DFT results

mBEEF run on Au4SrAs2 (space group R-3m) finished: formation enthalpy = -0.4 eV per atom
r2SCAN+rVV10 run on Cu2RuS3 (space group Pca21, orthorhombic) finished: formation enthalpy = -0.4 eV per atom
DFT (r2SCAN) run on Sr3CuIn3 (space group C2/m, monoclinic) finished: formation enthalpy = -0.4 eV per atom
DFT (r2SCAN) run on HfNiRhPt (space group Pmmm) finished: formation enthalpy = -0.9 eV per atom
revTPSS run on Zn3As2 (space group P42/nmc, tetragonal) finished: formation enthalpy = 0.0 eV per atom [experiment: formation enthalpy -136 kJ/mol]
r2SCAN+U+rVV10 run on LiMnBr4 (space group P2/m, monoclinic) finished: formation enthalpy = -1.2 eV per atom
hybrid DFT (HSE06) run on PdPtSi (space group P4/nmm) (remark: doubtful: it includes the strain energy of another functional's geometry) finished: formation enthalpy = -0.8 eV per atom
DFT (r2SCAN) run on MnPd6Sb (space group P4/mmm, tetragonal) finished: formation enthalpy = -0.4 eV per atom
DFT (PBEsol) run on PbGe2 (space group Imm2, orthorhombic) finished: formation enthalpy = 0.2 eV per atom
DFT (r2SCAN) run on Sc6C3Sb2HF (space group P3m1, trigonal) finished: formation enthalpy = -1.2 eV per atom
r2SCAN+SOC run on ordered Hf0.5Ti0.5NbSi2 (space group Pmmm, orthorhombic) finished: formation enthalpy = -0.4 eV per atom
DFT (r2SCAN) run on half-Heusler TaFeSb finished: formation enthalpy = -0.2 eV per atom
DFT (r2SCAN) run on Ti2NbC (space group R-3m, rhombohedral) finished: formation enthalpy = -0.5 eV per atom
r2SCAN+U run on sarcopside-type Co3(PO4)2 (space group P21/c, monoclinic) finished: formation enthalpy = -2.0 eV per atom
hybrid DFT (HSE06) run on ordered Ta0.5Nb0.5ZrTi2As2 (space group Amm2, orthorhombic) (remark: doubtful: it includes the strain energy of another functional's geometry) finished: formation enthalpy = -0.9 eV per atom
DFT (PBEsol) run on ScHfRuCo (space group P4mm, tetragonal) finished: formation enthalpy = -0.6 eV per atom